According to r2SCAN+SOC, n-type carriers in RhSnSbO₆ (P4₂nm) has a thermoelectric power at 300 K and a carrier density of 1e+18 cm⁻³ of -436 μV/K, a thermoelectric power at 300 K and a carrier density of 1e+19 cm⁻³ of -250 μV/K, a thermoelectric power at 300 K and a carrier density of 1e+20 cm⁻³ of -106 μV/K and a thermoelectric power at 300 K and a carrier density of 1e+21 cm⁻³ of -46 μV/K.

According to r2SCAN+SOC, n-type carriers in TiP₂O₆F₂ (P3̄m1) has a thermoelectric power at 300 K and a carrier density of 1e+18 cm⁻³ of -613 μV/K, a thermoelectric power at 300 K and a carrier density of 1e+19 cm⁻³ of -416 μV/K, a thermoelectric power at 300 K and a carrier density of 1e+20 cm⁻³ of -222 μV/K and a thermoelectric power at 300 K and a carrier density of 1e+21 cm⁻³ of -68 μV/K.

At the r2SCAN+SOC level, n-type carriers in YO(NO₃) (Pcca) (remark: The electrons are so heavy that they may hop rather than move in bands, which the calculation assumes) shows a thermoelectric power at 300 K and a carrier density of 1e+18 cm⁻³ of -790 μV/K, a thermoelectric power at 300 K and a carrier density of 1e+19 cm⁻³ of -592 μV/K, a thermoelectric power at 300 K and a carrier density of 1e+20 cm⁻³ of -393 μV/K and a thermoelectric power at 300 K and a carrier density of 1e+21 cm⁻³ of -192 μV/K.

According to r2SCAN+SOC, n-type carriers in SrMgSn (Pnma) (remark: The undoped crystal's own electrons and holes change the coefficient by 10 μV/K or more up to 10²⁰ per cm³ at 300 K, up to 10²⁰ at 600 K and up to 10²⁰ at 900 K, and the second set's often at heavier doping and lower temperature too. Those values hang on the overlap, and on giving electrons and holes the same relaxation time. r2SCAN can close a real gap. HSE06 gives these bands no gap) has a thermoelectric power at 300 K and a carrier density of 1e+18 cm⁻³ of -34 μV/K, a thermoelectric power at 300 K and a carrier density of 1e+19 cm⁻³ of -71 μV/K, a thermoelectric power at 300 K and a carrier density of 1e+20 cm⁻³ of -126 μV/K and a thermoelectric power at 300 K and a carrier density of 1e+21 cm⁻³ of -43 μV/K.

According to HSE06+SOC, p-type conduction in RbBrF₆ (R3̄m) (remark: The holes are so heavy that they may hop rather than move in bands, which the calculation assumes) has a thermoelectric power at 300 K and a carrier density of 1e+18 cm⁻³ of 760 μV/K, a thermoelectric power at 300 K and a carrier density of 1e+19 cm⁻³ of 562 μV/K, a thermoelectric power at 300 K and a carrier density of 1e+20 cm⁻³ of 364 μV/K and a thermoelectric power at 300 K and a carrier density of 1e+21 cm⁻³ of 176 μV/K.

At the HSE06+SOC level, p-type conduction in RbLu(SO₄)₂ (P2/c) (remark: The holes are so heavy that they may hop rather than move in bands, which the calculation assumes) shows a thermoelectric power at 300 K and a carrier density of 1e+18 cm⁻³ of 783 μV/K, a thermoelectric power at 300 K and a carrier density of 1e+19 cm⁻³ of 584 μV/K, a thermoelectric power at 300 K and a carrier density of 1e+20 cm⁻³ of 386 μV/K and a thermoelectric power at 300 K and a carrier density of 1e+21 cm⁻³ of 193 μV/K.

According to r2SCAN+SOC, p-type conduction in Ge₃As₂Te₆ (R3m) (remark: The undoped crystal's own electrons and holes change the coefficient by 10 μV/K or more up to 10²⁰ per cm³ at 300 K, up to 10²⁰ at 600 K and up to 10²⁰ at 900 K, and the second set's often at heavier doping and lower temperature too. Those values hang on the overlap, and on giving electrons and holes the same relaxation time. r2SCAN can close a real gap. HSE06 gives these bands no gap) has a thermoelectric power at 300 K and a carrier density of 1e+18 cm⁻³ of 48 μV/K, a thermoelectric power at 300 K and a carrier density of 1e+19 cm⁻³ of 49 μV/K and a thermoelectric power at 300 K and a carrier density of 1e+20 cm⁻³ of 47 μV/K.

According to r2SCAN+SOC, n-type carriers in WO(P₂O₇) (C2/m) has a thermoelectric power at 300 K and a carrier density of 1e+18 cm⁻³ of -660 μV/K, a thermoelectric power at 300 K and a carrier density of 1e+19 cm⁻³ of -462 μV/K, a thermoelectric power at 300 K and a carrier density of 1e+20 cm⁻³ of -271 μV/K and a thermoelectric power at 300 K and a carrier density of 1e+21 cm⁻³ of -107 μV/K.